DFT results

r²SCAN gives Nb10Ge6P (P-31m) an E_form of -0.6 eV per atom. r²SCAN gives V4Ir2CN (P-3m1) an E_form of -0.8 eV per atom.